First-principles data

1. Zr2AsS2 in R-3m: r2SCAN+rVV10 magnetic moment 0.00 μB per formula unit
2. Cs2Pb2O3 in Pnma: DFT-HSE06 total spin moment per formula unit 0.00 μB
3. TlCuSe2 in I-42d: DFT-PBEsol total spin moment 0.00 μB per formula unit
4. Ni2Ga2Si in P-3m1: DFT-r2SCAN magnetic moment per formula unit 0.00 μB
5. RuCoNi2 in Imm2: DFT-r2SCAN (remark: another spin order may be lower) total magnetic moment per formula unit 4.06 μB
6. VFe2Ni9 in P-3m1: DFT-r2SCAN magnetic moment 10.54 μB per formula unit
7. TlBiF6 in R-3: DFT-r2SCAN total spin moment 0.00 μB per formula unit
8. CaMnCuP2 in P3m1: r2SCAN+rVV10 magnetic moment 0.00 μB/formula unit